Calculated properties

## CsPb2MnBr8 (P-1)
HSE results
maximum absolute local magnetic moment on Mn (atomic-sphere integration): 4.09 μB
maximum absolute local magnetic moment on Br (atomic-sphere integration): 0.10 μB

## tetragonal Sc<sub>2</sub>S (P4/nmm)
HSE results
maximum absolute local magnetic moment on Sc (atomic-sphere integration): 0.19 μB

## cubic Ni<sub>2</sub>InO<sub>4</sub> (Fd-3m)
HSE results
maximum absolute local magnetic moment on Ni (atomic-sphere integration): 1.47 μB

## orthorhombic CrK2O4Rb (Fmm2)
HSE results
maximum absolute local magnetic moment on Cr (atomic-sphere integration): 0.78 μB

## Li4MnTaO6 (C2)
HSE results
maximum absolute local magnetic moment on Mn (atomic-sphere integration): 3.30 μB

## orthorhombic Ba<sub>2</sub>FeO<sub>4</sub> (Pnma)
HSE results
maximum absolute local magnetic moment on Fe (atomic-sphere integration): 2.96 μB
maximum absolute local magnetic moment on O (atomic-sphere integration): 0.15 μB

## monoclinic Li<sub>4</sub>CrOsO<sub>6</sub> (C2)
HSE results
maximum absolute local magnetic moment on Cr (atomic-sphere integration): 2.43 μB
maximum absolute local magnetic moment on Os (atomic-sphere integration): 1.45 μB
maximum absolute local magnetic moment on O (atomic-sphere integration): 0.11 μB